DFT results

formula	symmetry	functional	result
half-Heusler TaFeSb	F-43m	TPSS	volume of the unit cell 206.8 Å³; number of formula units Z 4; volume per atom 17.23 Å³
CaLaAlSn	Amm2	r²SCAN	volume of the unit cell 242.4 Å³; number of atoms in the cell 8
ZnCdSn2O6	R3	B1WC	volume of the unit cell (hexagonal axes, 30 atoms) 351.1 Å³; volume per atom 11.70 Å³
zinc-blende beryllium sulfide	F-43m	r2SCAN0	volume of the unit cell (Z = 4) 114.6 Å³
Ag2CuAl3	Cmmm	HSE12s	volume of the unit cell (12 atoms) 190.5 Å³
NaInS2	C2/m	DFT-LDA	volume of the unit cell (Z = 2) 159.2 Å³
magnesium telluride	R-3m	PET-OMAD-S+D3(BJ) (machine-learned potential)	volume of the unit cell (hexagonal axes, 12 atoms) 358.8 Å³; volume per atom 29.90 Å³
W2AlN	P6_3/mmc	PET-MAD-S 1.6 (machine-learned potential)	volume of the unit cell (Z = 2) 100.6 Å³
samarium disulfide	P4/nmm	rVV10	volume of the unit cell 128.9 Å³; number of atoms in the cell 6
Sc9Sn2N8	P-3m1	r2SCAN+rVV10	volume of the unit cell (19 atoms) 251.0 Å³
SmFe9Zn2	P6_3/mmc	GGA-PBE	volume of the unit cell (24 atoms) 328.1 Å³
Tl2SCl6	Immm	r²SCAN	volume of the unit cell 470.6 Å³; number of atoms in the cell 18; volume per atom 26.14 Å³